Calculated properties

| compound | space group | method | DOS at EF with SOC [per eV per atom] | cohesive energy Ec including the spin-orbit interaction [eV/atom] |
|---|---|---|---|---|
| Sc2TaMn5B2 | P4/mbm | r2SCAN | 0.47 | 4.66 |